Formula, Space group, Case, experimental value, Functional, Remark, Result
hexagonal antiperovskite Ba3BiN, -, "(10-10) facet, top layer Bi, then Ba, from the bulk band edges", -, HSE, -, E_vac − E_CBM 1.97 eV
LaMg11In, "C2/m, no. 12", -, -, r²SCAN, -, density of states at the Fermi level 0.37 per eV per atom
Hf2Ir, "Fd-3m, no. 227", -, -, r²SCAN, -, unscreened plasma energy of the conduction electrons 1.91 eV; lowest plasmon energy ħω_pl 15.68 eV; absorptance averaged over the solar spectrum in the opaque limit 45 %; visible transmittance T_vis at a film thickness of 10 nm 24 %; mean interband ε″ (800–2500 nm) 35
Be2PoTe, "I-42d, no. 122", (112) facet, -, r²SCAN+rVV10, -, specific surface energy 0.67 J/m^2
Rb3ScPu2S6, "C2/m, no. 12", -, -, r²SCAN+rVV10, -, energy above the convex hull 10 meV per atom; cohesive energy per atom 4.68 eV/atom; crystal density 5.05 g/cc; heat of formation with spin-orbit effects included -1.955 eV/atom
SiO2(110) (I-42d) covered by cubic ZnS(110), -, -, "the interface of SiO2 with ZnS: valence band offset = 2.8 eV (ZnS's edge is the higher, (111) face)", r²SCAN+rVV10 with HSE06 band edges, -, hole barrier from ZnS into SiO2 2.83 eV; electron barrier from SiO2 into ZnS -1.59 eV
ordered Sr0.5Ca0.5As, "P-62m, no. 189", -, -, r²SCAN and r²SCAN+rVV10, -, largest component of the Pockels tensor 0.22 pm/V; (n³r)_max 3.47 pm/V; maximum electro-optic figure of merit n³r/ε (ε along the field) 0.36 pm/V
cubic ErSb(100) on top of orthorhombic RbO(001), -, -, -, r²SCAN+rVV10, -, smallest cross-interface atomic separation 3.74 Å; interfacial dipole energy 2.82 eV
bcc Nb, -, N interstitial migration, -, r²SCAN, -, barrier to long-range migration in three dimensions 1.46 eV
Y2Rh3Al, "R-3m, no. 166", -, -, r²SCAN, "metallic, and in good metals electrons carry most of the heat", electronic contribution to the thermal conductivity at 300 K (Wiedemann–Franz law) 37 W m⁻¹ K⁻¹; bulk-to-shear modulus ratio 2.74; longitudinal sound velocity v_L 5.06 km s⁻¹; transverse sound velocity 2.51 km s⁻¹; Debye-averaged speed of sound 2.81 km s⁻¹; θ_Debye 321 K; minimum lattice thermal conductivity κ_min 0.82 W m⁻¹ K⁻¹
TiClBr3, "Cc, no. 9", -, -, GGA-PBEsol, doubtful: it includes the strain energy of another functional's geometry, ΔE_f -1.47 eV/atom
CaBi, "P4/mmm, no. 123", -, -, r²SCAN+rVV10, -, mean Bader basin volume V_Bader of Ca 15.6 Å^3; mean Bader basin volume V_Bader of Bi 44.8 Å^3